Calculated properties

formula & space group & system & functional & remark & result & observed \\
\hline
In$_{3}$BF$_{6}$ & Cmcm & holes & r2SCAN + spin-orbit coupling & - & peak τ-scaled power factor σS²/τ at 300 K 9.1 ×10¹⁰ W/(m K² s); peak τ-scaled power factor σS²/τ at 600 K 18 ×10¹⁰ W/(m K² s); peak τ-scaled power factor σS²/τ at 900 K 26 ×10¹⁰ W/(m K² s) & - \\
VGe$_{2}$ & P6$_{2}$22 & +1% biaxial strain in the (0001) plane & MACE-MPA-0 (machine-learned potential) & - & ΔE vs. the undeformed cell 2.532 meV per atom; ⟨σ$_{∥}$⟩ (tension positive) 2.699 GPa & - \\
BaGe2O5 & Cmce & F on O's site, site 8e at 0.25 0.25 0.25, in the growth that favours it most & r2SCAN with HSE06 band edges & - & defect formation energy E^f for a mid-gap Fermi level -0.39 eV & - \\
CoLaSb$_{3}$ & Pbcm & - & r2SCAN & - & density of states at the Fermi energy including spin-orbit interaction 0.41 per eV per atom & - \\
Ir$_{2}$La$_{3}$B$_{2}$N$_{3}$ & I4/mmm & - & r2SCAN & - & unscreened Drude plasma frequency ħω_p 3.23 eV; minimum unscreened plasma energy over polarizations 2.52 eV; lowest plasmon frequency 11.83 eV; α$_{s}$ (opaque sample) 62 %; fraction of daylight transmitted by a 10-nm-thick film 42 %; bandwidth of hyperbolic dispersion 0.00 eV & - \\
TaNb3Mn8Sn4 & Pm-3m & - & r2SCAN & - & max. atomic moment 3.46 μ_B; volume magnetization μ$_{0M}$ 0.96 T; absolute spin polarisation at the Fermi level 34 %; min(E$_{non}$-FM) − E$_{FM}$ 175 meV per magnetic atom & - \\
Zn$_{4}$RhTi$_{5}$ & P4/mmm & - & r2SCAN & - & magnetization M 0.00 μB/atom & - \\
BaSm2S4 & Pnma & (100) surface, ending in Ba over S, from the bulk band edges & r2SCAN+rVV10 & 4f levels left out & conduction band minimum below the vacuum level 2.54 eV & - \\
Cs5AgAs2 & R-3m & - & r2SCAN+rVV10 & - & formation enthalpy -0.49 eV atom⁻¹ & - \\
epsilon-GaSe & - & - & r2SCAN + spin-orbit coupling & - & ratio of a-axis electrical conductivity to relaxation time at 900 K without doping 0.00086 ×10¹⁸ per Ω m s; c-axis electrical conductivity per relaxation time σ/τ of the undoped material at 900 K 0.0016 ×10¹⁸ per Ω m s & - \\
Ga$_{4}$InCu$_{3}$Ca$_{2}$ & P$\bar{4}$m2 & - & r2SCAN & - & wavelength of the dip in reflectivity 400 nm; R at the reflectance dip 43 % & - \\
CdTe & - & Ru$_\text{Cd}$ & HSE06 & - & (+/2+) double donor level above the valence band 0.16 eV; (+/2+) double donor level below the conduction band 1.41 eV; (0/+) donor level above the valence band 0.58 eV; donor ionization energy (0/+) 0.99 eV; acceptor ionization energy (−/0) 1.03 eV; (−/0) acceptor level below the conduction band 0.54 eV & - \\
CaCO$_{3}$ & C2 & - & r2SCAN & - & electronic part of the relative permittivity at the r²SCAN level 2.61 & CaCO3 (calcite, R-3c): electronic permittivity = 2.182 (along c, extrapolated from visible refractive index, refractive index dispersion) \\
Cr$_{3}$Fe$_{2}$MgO$_{8}$ & R3m & - & spin-polarised G₀W₀@HSE06 (with PBEsol+U's spin-orbit coupling added) & - & exchange splitting of the conduction band minimum from G0W0 on top of HSE06 including spin-orbit coupling 0.00 eV; HSE06+G0W0 band gap with spin-orbit coupling 2.48 eV; separation between the CBM and the lowest empty d state in spin-orbit-corrected one-shot GW starting from HSE06 0.00 eV & - \\
UEuLiF$_{8}$ & I$\bar{4}$ & - & r2SCAN+U & - & theoretical band gap including spin-orbit coupling 0.00 eV & - \\
amorphous Hf64Mg19Nb10Al7 oxide & - & - & r2SCAN+rVV10 & a learned potential made the glass & density 7.83 g/cc & - \\
SnRbSeS$_{2}$ & P$\bar{1}$ & - & r2SCAN+rVV10 & - & minimum S–S interatomic distance 2.10 Å; distance between the nearest tin and sulfur atoms 2.43 Å; distance between the nearest tin and selenium atoms 2.54 Å; distance between the nearest rubidium and sulfur atoms 3.35 Å & - \\
Ag$_{3}$AsS$_{4}$ & Pmn2$_{1}$ & - & r2SCAN shifted to the HSE06 gap & - & theoretical absorption edge offset above E$_{g}$ 0.10 eV; direct absorption onset at α = 10 μm⁻¹ 2.45 eV; direct contribution to the absorption coefficient at 589 nm 5.7 per μm; ideal PCE at 0.5 μm absorber thickness (direct transitions only) 28.0 % & - \\
Ag3CuIn2 & Pm & +2.25% shear strain between [001] and [010] & HISS & - & D(E) averaged from about 0.2 eV below to about 0.2 eV above E$_{F}$ 0.218 states/eV per atom; ΔE vs. the undeformed cell 1.066 meV per atom; shear stress 0.751 GPa & - \\
Al$_{3}$NPAs & Imm2 & at 2.5 GPa & PBEsol & - & lowest optical phonon frequency at Γ (imaginary shown as negative) 91.34 cm^-1; direction-averaged lattice contribution to the thermal conductivity at 300 K 20.27 W/m·K; lattice thermal conductivity (κ$_{xx}$ + κ$_{yy}$ + κ$_{zz}$)/3 at 300 K with one isotope per element 20.27 W/m·K & - \\
Au$_{2}$Mg$_{2}$La$_{3}$Si$_{4}$ & Immm & - & r2SCAN & - & formation enthalpy -0.77 eV atom⁻¹ & - \\
CuIrF6 & P-1 & at 300 K & r2SCAN & - & a-axis lattice thermal conductivity of a single 100 nm grain 4.5 W/m·K; lattice thermal conductivity along the b axis within a single 100 nm grain 2.6 W/m·K; lattice thermal conductivity along the c axis within a single 100 nm grain 5.5 W/m·K & - \\
Ca2Au6Sn3 & P-62m & - & r2SCAN & - & L* value 83; a* -6; color parameter b* 12; chroma in the CIE L*a*b* colour space 13 & - \\
Eu2Os3B5 & C2 & - & r2SCAN & - & density of states at the Fermi energy including spin-orbit interaction 0.70 per eV per atom & - \\
RhMnAgCl$_{6}$ & P$\bar{3}$1c & - & HSE06 & - & max abs(m) in Mn atomic spheres 4.50 μ_B & - \\
Pt$_{2}$NbTi & Cmmm & - & r2SCAN & - & density of states at the Fermi energy including spin-orbit interaction 0.56 per eV per atom; E$_{coh}$ with spin-orbit coupling 6.14 eV atom⁻¹ & - \\
RbLiAc2S4 & Cmcm & - & r2SCAN+rVV10 shifted to the HSE06 gap & - & direct absorption onset at α = 1 μm⁻¹ 3.54 eV; theoretical absorption edge offset above E$_{g}$ 0.47 eV; direct absorption onset at α = 10 μm⁻¹ 4.31 eV; direct contribution to the absorption coefficient at 589 nm 0.00 per μm; ideal PCE at 0.5 μm absorber thickness (direct transitions only) 1.2 % & - \\
In$_{2}$AuSe$_{4}$ & I$\bar{4}$ & - & r2SCAN+rVV10 & - & L* value 56; a* -7; color parameter b* -6; chroma in the CIE L*a*b* colour space 9 & - \\
Pd$_{3}$Mo & Pmmn & - & PBEsol & without LO-TO splitting & top zone-centre optical mode 234 cm^-1 & - \\
ScP$_{5}$ & P2$_{1}$/m & - & r2SCAN & - & ⟨ħω_LO⟩ 31 meV & - \\
Sr2GdCu2RuO8 & P4/mbm & - & r2SCAN & - & one-dimensional r.m.s. amplitude of vibration of strontium atoms at 298 K 0.088 Å; one-dimensional r.m.s. amplitude of vibration of gadolinium atoms at 298 K 0.066 Å; one-dimensional r.m.s. amplitude of vibration of copper atoms at 298 K 0.066 Å; one-dimensional r.m.s. amplitude of vibration of ruthenium atoms at 298 K 0.055 Å; one-dimensional r.m.s. amplitude of vibration of oxygen atoms at 298 K 0.089 Å & - \\
SiCl$_{4}$ & I$\bar{4}$2m & - & rVV10 & - & lowest optical phonon frequency at Γ (imaginary shown as negative) 62.00 cm^-1 & - \\